tetragonal Sr2Rh4AuSb3 (P-4m2)
functional: r2SCAN
zz component of the Sr electric-field-gradient tensor in its principal axis system: 0.85 ×10²¹ V/m²
electric field gradient asymmetry η at the strontium nucleus: 0.70
modulus of the strontium nuclear quadrupole coupling e²Qq/h: 6.29 MHz
max. NQR freq. (Sr): 1.01 MHz

tetragonal Nb2VRh (P4/mmm)
functional: PBEsol
wavenumber of the lowest-lying optical phonon at the Brillouin zone centre (negative if imaginary): 124.9 cm-1
phonon resistivity ρph perpendicular to c at T = 300 K: 39.10 uOhm cm
c-axis electron-phonon resistivity at 300 K: 63.99 uOhm cm
EPC constant λ: 0.731
electron mean free path at 300 K: 3.096 nm

orthorhombic K2PtAs2 (Cmcm)
functional: optPBE-vdW
ΔHf: -0.53 eV/atom

rhombohedral Cu3Mg2SbO6 (R-3c), holes
functional: HSE06+SOC
(PF/τ)_max (300 K): 24 ×10¹⁰ W/(m K² s)
(PF/τ)_max (600 K): 57 ×10¹⁰ W/(m K² s)
(PF/τ)_max (900 K): 75 ×10¹⁰ W/(m K² s)

amorphous 44.6SiO2·20.5Y2O3·34.9HfO2
functional: r²SCAN+rVV10
remark: a learned potential made the glass
constant-volume specific heat (harmonic approximation, 500 K): 0.497 J/g·K
constant-volume specific heat (harmonic approximation, 600 K): 0.519 J/g·K

monoclinic Y2Ir2Cu (C2/c)
functional: r2SCAN
450 nm reflectance: 50 %
550 nm reflectance: 51 %
633 nm reflectance: 52 %
650 nm reflectance: 52 %

CoIrPt8 (P4/m)
functional: PBEsol
ΔE_mix vs. I4/m CoPt4 and I4/m IrPt4: -4.787 meV atom⁻¹
isotropic Poisson ratio (VRH): 0.335
longitudinal sound velocity vl (polycrystalline): 4.572 km s⁻¹
shear sound speed (polycrystalline): 2.276 km s⁻¹
elastic Debye temperature θD: 311.4 K

tetragonal InPS4 (I-4)
functional: r2SCAN
zz component of the In electric-field-gradient tensor in its principal axis system: 6.24 ×10²¹ V/m²
electric field gradient asymmetry η at the indium nucleus: 0.00
modulus of the indium nuclear quadrupole coupling e²Qq/h: 117 MHz
max. NQR freq. (In): 19.4 MHz
zz component of the P electric-field-gradient tensor in its principal axis system: 0.30 ×10²¹ V/m²
electric field gradient asymmetry η at the phosphorus nucleus: 0.00

hexagonal Ba2Zn2SiPb (P-6m2), +0.75% shear strain between [1-100] and [11-20]
functional: r2SCAN
average distance from each atom to its closest neighbor: 2.933 Å
minimum first-shell coordination distance d_min of Si: 2.625 Å
longest Si–neighbour distance in the first coordination sphere: 2.656 Å

tetragonal YSc4In15 (P4/mmm)
functional: r2SCAN
Fermi-level density of states: 0.46 per eV per atom

orthorhombic BiGaO3 (Pcca)
functional: r2SCAN
volumetric mass density: 7.77 g/cc
energy relative to competing phases: 16 meV atom⁻¹
cohesion energy: 4.38 eV/atom

NpSe2I2 (C2/m)
functional: r²SCAN+rVV10
electron effective mass m*: 12.00 m_e

hexagonal Ba2Sr3InGa5 (P-6m2)
functional: r2SCAN
C_abs/V of a small sphere in water (400–700 nm): 19 μm²/μm³
C_abs/V of a small sphere in water (700–1350 nm): 6.6 μm²/μm³

orthorhombic NiPtTaTe2 (Pnma)
functional: r²SCAN+rVV10
average volume per atom: 21.0 Å³/atom

tetragonal Rh4Pt (I4/m)
functional: PBEsol
density of states within about 0.2 eV of the Fermi energy: 1.410 states/eV per atom
shear modulus (VRH average): 160.8 GPa
isotropic Young's modulus in the Voigt–Reuss–Hill (VRH) scheme: 408.3 GPa
c11: 484.4 GPa
c12: 186.9 GPa
c13: 214.5 GPa

orthorhombic Hf2Sb2S7 (Imm2)
functional: r²SCAN+rVV10
valence-band separation Ev1 − Ev2: 0.08 eV